Simulation summary

| Compound | Symmetry | Theory | Remark | Result |
|---|---|---|---|---|
| PbTiGeO5 | P1 | at 0 K, r2SCAN | - | largest linear electro-optic coefficient at constant strain 48.14 pm/V; maximum clamped electro-optic figure of merit n³r 609.6 pm/V; maximum clamped n³r/ε (ε along the applied field) 11.22 pm/V |
| KAlH$_{4}$ | Cmcm, orthorhombic | at 0 K, the Pockels tensor | - | largest linear electro-optic coefficient at constant strain 0.00 pm/V; maximum clamped electro-optic figure of merit n³r/ε (ε along the field) 0.00 pm/V; maximum n³r (clamped) 0.00 pm/V |
| LiNbOF4 | C2 | at 0 K, r2SCAN | - | largest linear electro-optic coefficient at constant strain 21.18 pm/V; maximum clamped electro-optic figure of merit n³r 112.0 pm/V; maximum clamped n³r/ε (ε along the applied field) 14.04 pm/V |
| Sr$_{2}$SnSe$_{3}$ | Pnma, orthorhombic | at 0 K, the Pockels tensor | - | largest linear electro-optic coefficient at constant strain 0.00 pm/V; maximum clamped n³r/ε (ε along the applied field) 0.00 pm/V; maximum clamped electro-optic figure of merit n³r 0.0 pm/V |
| Ca(IO$_{3}$)$_{2}$ | P2$_{1}$, monoclinic | at 0 K, r2SCAN | relaxed again to a b axis 12% shorter than its try's | largest linear electro-optic coefficient at constant strain 7.77 pm/V; maximum n³r (clamped) 43.2 pm/V; maximum clamped n³r/ε (ε along the applied field) 6.92 pm/V |
| CdIBr | P6$_{3}$mc, hexagonal | at 0 K, r2SCAN+rVV10 | - | largest linear electro-optic coefficient at constant strain 0.74 pm/V; maximum n³r (clamped) 6.3 pm/V; maximum clamped electro-optic figure of merit n³r/ε (ε along the field) 1.10 pm/V |
| LiBeP | P6$_{3}$mc, hexagonal | at 0 K, PBEsol | - | largest linear electro-optic coefficient at constant strain 1.27 pm/V; maximum n³r (clamped) 42.9 pm/V; maximum clamped n³r/ε (ε along the applied field) 2.60 pm/V |
| Li2GeI4 | Pnma | at 0 K, the Pockels tensor | - | largest linear electro-optic coefficient at constant strain 0.00 pm/V; maximum clamped electro-optic figure of merit n³r/ε (ε along the field) 0.00 pm/V; maximum n³r (clamped) 0.00 pm/V |
| LiAgNb$_{2}$O$_{6}$ | R$\bar{3}$, rhombohedral | at 0 K, the Pockels tensor | - | largest linear electro-optic coefficient at constant strain 0.00 pm/V; maximum clamped n³r/ε (ε along the applied field) 0.00 pm/V; maximum clamped electro-optic figure of merit n³r 0.0 pm/V |
| KAsS2 | Cc | at 0 K, r2SCAN+rVV10 | - | largest linear electro-optic coefficient at constant strain 7.37 pm/V; maximum n³r (clamped) 56.3 pm/V; maximum clamped electro-optic figure of merit n³r/ε (ε along the field) 6.90 pm/V |
| rhombohedral CsPbF$_{3}$ | - | at 0 K, r2SCAN | - | largest linear electro-optic coefficient at constant strain 9.38 pm/V; maximum n³r (clamped) 43.6 pm/V; maximum clamped electro-optic figure of merit n³r/ε (ε along the field) 3.17 pm/V |
| LiSnAsTe | Pca2$_{1}$, orthorhombic | at 0 K, r2SCAN | - | largest linear electro-optic coefficient at constant strain 12.06 pm/V; maximum n³r (clamped) 369.6 pm/V; maximum clamped electro-optic figure of merit n³r/ε (ε along the field) 26.79 pm/V |
| BaAg2SiS4 | I-42m | at 0 K, r2SCAN+rVV10 | - | largest linear electro-optic coefficient at constant strain 2.22 pm/V; maximum clamped electro-optic figure of merit n³r 30.8 pm/V; maximum clamped n³r/ε (ε along the applied field) 3.11 pm/V |
| RbH2Br2Cl | Imm2 | at 0 K, r2SCAN+rVV10 | - | largest linear electro-optic coefficient at constant strain 14.65 pm/V; maximum n³r (clamped) 66.3 pm/V; maximum clamped electro-optic figure of merit n³r/ε (ε along the field) 6.08 pm/V |